amorphous As–Sb–Se (21 at.% As, 46 at.% Sb and 33 at.% Se); r²SCAN+rVV10 (remark: a learned potential made the glass); density 5.521 g/cm^3; Young's modulus 26.268 GPa; mean number of nearest neighbours 2.800; mean bond length 2.689 angstrom; formation energy relative to the pure elements -0.030 eV per atom
C$_4$H$_6$N$_4$O$_3$S$_2$ (P$\bar{1}$, no. 2), pressurized to 3 GPa; HSE06+D3; computed band-gap energy 4.30 eV
GeO (Pbcm, no. 57); r²SCAN+rVV10 (remark: has imaginary modes; without LO-TO splitting); maximum zone-center phonon frequency (no LO-TO splitting) 569 1/cm
Zn$_6$STe$_5$ (P3m1, no. 156); DFT-HSE06; volume per atom 27.4 Å³ per atom